DFT results

Pt$_{4}$Cu$_{5}$ (space group I4/mmm) by r²SCAN → electronic density of states N(E$_{F}$) with SO coupling 0.61 per eV per atom, cohesive energy including spin-orbit coupling 4.58 eV/atom